Within r²SCAN+rVV10, AgAu2GeSe4 [I222] is found to have a principal EFG component V_zz at the Ge site of 1.55 ×10²¹ V/m², an asymmetry parameter η of the Ge EFG tensor of 0.60, an unsigned quadrupole coupling constant (QCC) of Ge of 7.32 MHz and a highest zero-field quadrupole resonance frequency of the Ge nuclei of 1.18 MHz.

MnTiSe3 [P21/m, No. 11] was studied in r²SCAN+rVV10, where its principal EFG component V_zz at the Mn site equals -0.89 ×10²¹ V/m², its asymmetry parameter η of the Mn EFG tensor equals 0.88, its unsigned quadrupole coupling constant (QCC) of Mn equals 7.12 MHz, its highest zero-field quadrupole resonance frequency of the Mn nuclei equals 1.92 MHz, its principal EFG component V_zz at the Ti site equals -0.78 ×10²¹ V/m² and its asymmetry parameter η of the Ti EFG tensor equals 0.55.

C34H32N2O4 [P-1, No. 2] was studied in r²SCAN+rVV10, where its principal EFG component V_zz at the N site equals 2.68 ×10²¹ V/m², its asymmetry parameter η of the N EFG tensor equals 0.29, its unsigned quadrupole coupling constant (QCC) of N equals 1.33 MHz and its highest zero-field quadrupole resonance frequency of the N nuclei equals 1.09 MHz.

TlAc2CoO6 [P4mm] was studied in r²SCAN+U, where its principal EFG component V_zz at the Tl site equals -0.65 ×10²¹ V/m², its asymmetry parameter η of the Tl EFG tensor equals 0.00, its principal EFG component V_zz at the Co site equals 18.4 ×10²¹ V/m², its asymmetry parameter η of the Co EFG tensor equals 0.00, its unsigned quadrupole coupling constant (QCC) of Co equals 187 MHz and its highest zero-field quadrupole resonance frequency of the Co nuclei equals 40.0 MHz.

NiRh2S4 [Fd-3m, No. 227] was studied in r²SCAN, where its principal EFG component V_zz at the S site equals 0.21 ×10²¹ V/m², its asymmetry parameter η of the S EFG tensor equals 0.52, its unsigned quadrupole coupling constant (QCC) of S equals 0.357 MHz and its highest zero-field quadrupole resonance frequency of the S nuclei equals 0.186 MHz.

Tl5MnCl8 [Cmmm, No. 65] was studied in r²SCAN+U+rVV10, where its principal EFG component V_zz at the Mn site equals -3.47 ×10²¹ V/m², its asymmetry parameter η of the Mn EFG tensor equals 0.04, its unsigned quadrupole coupling constant (QCC) of Mn equals 27.7 MHz and its highest zero-field quadrupole resonance frequency of the Mn nuclei equals 8.30 MHz.

Within r²SCAN, SrGdAgS3 [C2/m, No. 12] is found to have a principal EFG component V_zz at the Gd site of 1.72 ×10²¹ V/m², an asymmetry parameter η of the Gd EFG tensor of 0.82, an unsigned quadrupole coupling constant (QCC) of Gd of 52.7 MHz and a highest zero-field quadrupole resonance frequency of the Gd nuclei of 29.1 MHz.

Within r²SCAN, LaYCu [I4mm, No. 107] is found to have a principal EFG component V_zz at the Cu site of -0.21 ×10²¹ V/m², an asymmetry parameter η of the Cu EFG tensor of 0.00, an unsigned quadrupole coupling constant (QCC) of Cu of 1.12 MHz and a highest zero-field quadrupole resonance frequency of the Cu nuclei of 0.558 MHz.

Within r²SCAN, YBe3As3 [R-3, No. 148] is found to have a principal EFG component V_zz at the As site of 2.94 ×10²¹ V/m², an asymmetry parameter η of the As EFG tensor of 0.94, an unsigned quadrupole coupling constant (QCC) of As of 22.1 MHz and a highest zero-field quadrupole resonance frequency of the As nuclei of 12.6 MHz.

AgAu2Zn2 [C2/m, No. 12] was studied in r²SCAN, where its principal EFG component V_zz at the Ag site equals 6.84 ×10²¹ V/m², its asymmetry parameter η of the Ag EFG tensor equals 0.22, its principal EFG component V_zz at the Zn site equals -1.23 ×10²¹ V/m², its asymmetry parameter η of the Zn EFG tensor equals 0.84, its unsigned quadrupole coupling constant (QCC) of Zn equals 3.63 MHz and its highest zero-field quadrupole resonance frequency of the Zn nuclei equals 0.986 MHz.

manganic sulfate [C2/c, No. 15] was studied in r²SCAN+U, where its principal EFG component V_zz at the Mn site equals 1.41 ×10²¹ V/m², its asymmetry parameter η of the Mn EFG tensor equals 0.87, its unsigned quadrupole coupling constant (QCC) of Mn equals 11.3 MHz and its highest zero-field quadrupole resonance frequency of the Mn nuclei equals 3.04 MHz.

LaScAu4In2 [R-3m] was studied in r²SCAN, where its principal EFG component V_zz at the Sc site equals 0.57 ×10²¹ V/m², its asymmetry parameter η of the Sc EFG tensor equals 0.00, its unsigned quadrupole coupling constant (QCC) of Sc equals 3.04 MHz, its highest zero-field quadrupole resonance frequency of the Sc nuclei equals 0.652 MHz and its principal EFG component V_zz at the In site equals 0.68 ×10²¹ V/m².

Mg2Cu4Al3 [Cmce] was studied in r²SCAN, where its principal EFG component V_zz at the Mg site equals 1.07 ×10²¹ V/m², its asymmetry parameter η of the Mg EFG tensor equals 0.63, its unsigned quadrupole coupling constant (QCC) of Mg equals 5.15 MHz and its highest zero-field quadrupole resonance frequency of the Mg nuclei equals 1.45 MHz.

Within r²SCAN+U+rVV10, Cu3(SeO3)2Cl2 [C2/m, No. 12] is found to have a principal EFG component V_zz at the Se site of -35.3 ×10²¹ V/m², an asymmetry parameter η of the Se EFG tensor of 0.18, a principal EFG component V_zz at the Cl site of 11.7 ×10²¹ V/m², an asymmetry parameter η of the Cl EFG tensor of 0.14, an unsigned quadrupole coupling constant (QCC) of Cl of 23.1 MHz and a highest zero-field quadrupole resonance frequency of the Cl nuclei of 11.6 MHz.

Within r²SCAN, WFe5Al4 [P4/mmm, No. 123] is found to have a principal EFG component V_zz at the W site of 9.28 ×10²¹ V/m² and an asymmetry parameter η of the W EFG tensor of 0.00.

Within r²SCAN, Pt8ZnB2 [C2/m, No. 12] is found to have a principal EFG component V_zz at the Zn site of 1.95 ×10²¹ V/m², an asymmetry parameter η of the Zn EFG tensor of 0.05, an unsigned quadrupole coupling constant (QCC) of Zn of 5.74 MHz, a highest zero-field quadrupole resonance frequency of the Zn nuclei of 1.72 MHz, a principal EFG component V_zz at the B site of 0.59 ×10²¹ V/m² and an asymmetry parameter η of the B EFG tensor of 0.71.

La2Ni4PtAs3 [P-4m2, No. 115] was studied in r²SCAN, where its principal EFG component V_zz at the La site equals 1.36 ×10²¹ V/m², its asymmetry parameter η of the La EFG tensor equals 0.17, its unsigned quadrupole coupling constant (QCC) of La equals 6.78 MHz and its highest zero-field quadrupole resonance frequency of the La nuclei equals 1.45 MHz.

Within r²SCAN, La2PdGa2 [C2/m, No. 12] is found to have a principal EFG component V_zz at the Pd site of 24.7 ×10²¹ V/m², an asymmetry parameter η of the Pd EFG tensor of 0.09, an unsigned quadrupole coupling constant (QCC) of Pd of 394 MHz and a highest zero-field quadrupole resonance frequency of the Pd nuclei of 118 MHz.

NbFeGa [Imma, No. 74] was studied in r²SCAN, where its principal EFG component V_zz at the Ga site equals 6.37 ×10²¹ V/m², its asymmetry parameter η of the Ga EFG tensor equals 0.43, its unsigned quadrupole coupling constant (QCC) of Ga equals 26.4 MHz and its highest zero-field quadrupole resonance frequency of the Ga nuclei equals 13.6 MHz.

PtSnBi3 [C2/m] was studied in r²SCAN+rVV10, where its principal EFG component V_zz at the Sn site equals 24.9 ×10²¹ V/m² and its asymmetry parameter η of the Sn EFG tensor equals 0.06.

ErNiGa2 [Cmcm, No. 63] was studied in r²SCAN, where its principal EFG component V_zz at the Ni site equals 3.22 ×10²¹ V/m², its asymmetry parameter η of the Ni EFG tensor equals 0.56, its unsigned quadrupole coupling constant (QCC) of Ni equals 12.6 MHz, its highest zero-field quadrupole resonance frequency of the Ni nuclei equals 6.62 MHz, its principal EFG component V_zz at the Ga site equals 6.22 ×10²¹ V/m² and its asymmetry parameter η of the Ga EFG tensor equals 0.07.

SrMg4In4 [P42/nmc, No. 137] was studied in r²SCAN, where its principal EFG component V_zz at the Sr site equals -2.54 ×10²¹ V/m², its asymmetry parameter η of the Sr EFG tensor equals 0.00, its unsigned quadrupole coupling constant (QCC) of Sr equals 18.7 MHz, its highest zero-field quadrupole resonance frequency of the Sr nuclei equals 3.12 MHz, its principal EFG component V_zz at the Mg site equals 0.61 ×10²¹ V/m² and its asymmetry parameter η of the Mg EFG tensor equals 0.47.

La6InBi2Te3 [C2/m, No. 12] was studied in r²SCAN+rVV10, where its principal EFG component V_zz at the In site equals 7.34 ×10²¹ V/m², its asymmetry parameter η of the In EFG tensor equals 0.13, its unsigned quadrupole coupling constant (QCC) of In equals 137 MHz, its highest zero-field quadrupole resonance frequency of the In nuclei equals 22.8 MHz, its principal EFG component V_zz at the Bi site equals 4.47 ×10²¹ V/m² and its asymmetry parameter η of the Bi EFG tensor equals 0.11.

Within r²SCAN+rVV10, Na3Tl3CaBr8 [R-3m, No. 166] is found to have a principal EFG component V_zz at the Na site of 0.113 ×10²¹ V/m², an asymmetry parameter η of the Na EFG tensor of 0.18, an unsigned quadrupole coupling constant (QCC) of Na of 0.283 MHz, a highest zero-field quadrupole resonance frequency of the Na nuclei of 0.142 MHz, a principal EFG component V_zz at the Tl site of -6.41 ×10²¹ V/m² and an asymmetry parameter η of the Tl EFG tensor of 0.15.